Calculated properties

PbHgSSe (No. 160) was studied in MACE-MPA-0 (machine-learned potential), where its unit cell volume (hexagonal axes) equals 402.1 Å³ and its number of atoms in the cell equals 12.
delta′-niobium(III) nitride was studied in RPBE, where its conventional cell volume equals 43.45 Å³ and its number of atoms in the cell equals 4.
CeCuAl3 (No. 42) was studied in PBEsol, where its conventional cell volume equals 367.4 Å³ and its number of atoms in the cell equals 20.
TiSnTaS6 (No. 8) was studied in r2SCAN+D3(BJ), where its cell volume V (18 atoms) equals 374.2 Å³.
Within PET-OMat-S (machine-learned potential), MgRuPtAl (F-43m) is found to have a unit cell volume (16 atoms) of 231.7 Å³ and a volume per atom of 14.48 Å³.
Within r²SCAN, L12-ordered CoPd3 is found to have a volume of the conventional unit cell (4 atoms) of 57.04 Å³.
Within PET-OMAD-S (machine-learned potential), dimagnesium tricarbide (Mg2C3) (No. 58) is found to have a volume of the conventional unit cell (10 atoms) of 124.7 Å³.
triberyllium dinitride (Be3N2) (No. 230) was studied in r²SCAN, where its unit cell volume equals 264.4 Å³ and its number of formula units Z equals 8.
MnCoP (P4/nmm) was studied in r2SCAN+rVV10, where its cell volume V (6 atoms) equals 69.89 Å³.
SbNbO4 (No. 65) was studied in SevenNet-0 (machine-learned potential), where its unit cell volume (Z = 2) equals 166.7 Å³.
W2IrPt (Pmm2) was studied in r²SCAN, where its unit cell volume equals 60.41 Å³ and its number of atoms in the cell equals 4.
Within MACE-MPA-0 (machine-learned potential), InGaBSb3 (No. 8) is found to have a volume of the unit cell of 654.5 Å³ and a number of formula units Z of 4.
Kr (Fm-3m) was studied in MACE-MPA-0+D3(BJ) (machine-learned potential), where its volume of the conventional unit cell (4 atoms) equals 195.9 Å³ and its volume per atom equals 48.97 Å³.
Within r²SCAN, FeAl5 (No. 51) is found to have a volume of the conventional unit cell (Z = 2) of 176.6 Å³.
Within vdW-DF2, LaY2Cu (No. 123) is found to have a cell volume V (4 atoms) of 117.8 Å³.
BeCd2S2Se (No. 44) was studied in PET-OMAD-S (machine-learned potential), where its conventional cell volume (12 atoms) equals 261.5 Å³.
Hg2Cd3Se3Te2 (Cm) was studied in HSE06, where its volume of the conventional unit cell equals 631.5 Å³, its number of formula units Z equals 2 and its volume per atom equals 31.58 Å³.
NiZrF6 (No. 148) was studied in PBEsol, where its unit-cell volume (hexagonal axes) equals 377.6 Å³ and its number of formula units Z equals 3.
Within vdW-DF-C09, CSi2O6 (C2) is found to have a unit cell volume of 178.8 Å³, a number of formula units Z of 2 and a volume per atom of 9.931 Å³.
Within EAM (force field), PdPt3 (No. 47) is found to have a conventional cell volume of 59.61 Å³ and a number of formula units Z of 1.
Al3GaSnSb2Te (No. 8) was studied in PET-OMAD-S (machine-learned potential), where its volume of the conventional unit cell equals 470.1 Å³ and its number of formula units Z equals 2.
Within r2SCAN+rVV10, Sc3Ru2Au (No. 65) is found to have a unit cell volume of 203.3 Å³, a number of atoms in the cell of 12 and a volume per atom of 16.94 Å³.
Cu3AgBr4 (No. 221) was studied in PET-OMAD-S (machine-learned potential), where its unit cell volume equals 157.0 Å³ and its number of formula units Z equals 1.
Within r²SCAN, Cr (Im-3m) is found to have a volume of the unit cell (2 atoms) of 22.39 Å³.
Within PBEsol, Zn4SeTe3 (No. 25) is found to have a cell volume of 211.9 Å³ and a number of atoms in the cell of 8.
MoCo3Ni8 (No. 166) was studied in r²SCAN, where its cell volume (hexagonal axes) equals 395.6 Å³ and its number of atoms in the cell equals 36.
disodium peroxide (Na2O2) (No. 189) was studied in B3LYP, where its unit-cell volume equals 149.6 Å³ and its number of atoms in the cell equals 12.
Nd2Cd6O9 (P-31m) was studied in r²SCAN, where its unit cell volume (34 atoms) equals 571.9 Å³.
Within rev-vdW-DF2, Y3PbC (Pm-3m) is found to have a volume of the conventional unit cell (Z = 1) of 117.8 Å³ and a volume per atom of 23.55 Å³.
SnGeSi14 (R3) was studied in PBEsol, where its unit-cell volume (hexagonal axes) equals 901.5 Å³, its number of formula units Z equals 3 and its volume per atom equals 18.78 Å³.
Within PBEsol, 15R-zinc monosulfide is found to have a conventional cell volume (hexagonal axes, Z = 15) of 576.5 Å³ and a volume per atom of 19.22 Å³.
Within PBEsol, CuZr (No. 221) is found to have a unit-cell volume of 33.54 Å³, a number of atoms in the cell of 2 and a volume per atom of 16.77 Å³.